Calculations on amorphous silicon aluminum lanthanum oxide (Al/(Si+Al+La) = 0.13, La/(Si+Al+La) = 0.1) with r²SCAN+rVV10 (remark: a learned potential made the glass; the cells have voids) yield a high-frequency dielectric constant ε<sub>∞</sub> of 2.44 and a static dielectric constant ε<sub>0</sub> of 5.69.
With r²SCAN+rVV10, we obtain for amorphous HfLaAlTaO<sub>x</sub> (Hf:La:Al:Ta = 37:31:25:7) (remark: a learned potential made the glass) a high-frequency dielectric constant ε<sub>∞</sub> of 3.92 and a static dielectric constant ε<sub>0</sub> of 19.0.
With r²SCAN+rVV10, we obtain for amorphous SiO<sub>2</sub>-CaO (44.6 mol% CaO, balance SiO<sub>2</sub>) (remark: a learned potential made the glass) a high-frequency dielectric constant ε<sub>∞</sub> of 2.64 and a static dielectric constant ε<sub>0</sub> of 8.23.
With r²SCAN+rVV10, we obtain for amorphous Zn-In-Ga-O (cation ratio Zn:In:Ga = 46:32:22) (remark: a learned potential made the glass) a high-frequency dielectric constant ε<sub>∞</sub> of 4.18 and a static dielectric constant ε<sub>0</sub> of 13.6.
With r²SCAN+rVV10, we obtain for amorphous Si-Y-O-N (cation ratio Si:Y = 75:25, N/(N+O) = 0.4) (remark: a learned potential made the glass) a high-frequency dielectric constant ε<sub>∞</sub> of 3.38 and a static dielectric constant ε<sub>0</sub> of 9.58.
Calculations on amorphous hafnium aluminum oxide (Al/(Hf+Al) = 0.07) with r²SCAN+rVV10 (remark: a learned potential made the glass) yield a high-frequency dielectric constant ε<sub>∞</sub> of 4.32 and a static dielectric constant ε<sub>0</sub> of 20.3.
Calculations on amorphous Ge–Te–Se (35 at.% Ge, 27 at.% Te and 38 at.% Se) with r²SCAN+rVV10 (remark: a learned potential made the glass) yield a high-frequency dielectric constant ε<sub>∞</sub> of 9.99 and a static dielectric constant ε<sub>0</sub> of 16.4.
Calculations on amorphous Ge22In14S58Se6 with r²SCAN+rVV10 (remark: a learned potential made the glass) yield a high-frequency dielectric constant ε<sub>∞</sub> of 5.57 and a static dielectric constant ε<sub>0</sub> of 11.5.
Calculations on amorphous In60Al40 oxide with r²SCAN+rVV10 (remark: a learned potential made the glass) yield a high-frequency dielectric constant ε<sub>∞</sub> of 3.75 and a static dielectric constant ε<sub>0</sub> of 12.9.
Calculations on amorphous hafnium silicon oxide (Si/(Hf+Si) = 0.28) with r²SCAN+rVV10 (remark: a learned potential made the glass) yield a high-frequency dielectric constant ε<sub>∞</sub> of 3.75 and a static dielectric constant ε<sub>0</sub> of 13.7.
Calculations on amorphous silicon titanium zirconium oxide (Ti/(Si+Ti+Zr) = 0.25, Zr/(Si+Ti+Zr) = 0.25) with r²SCAN+rVV10 (remark: a learned potential made the glass) yield a high-frequency dielectric constant ε<sub>∞</sub> of 3.22 and a static dielectric constant ε<sub>0</sub> of 9.40.
Calculations on amorphous Si89Al11 oxide with r²SCAN+rVV10 (remark: a learned potential made the glass) yield a high-frequency dielectric constant ε<sub>∞</sub> of 2.18 and a static dielectric constant ε<sub>0</sub> of 4.01.